1. cubic sodium magnesium trifluoride [Pm-3m]: r2SCAN+rVV10 cell volume V (5 atoms) 58.10 Å³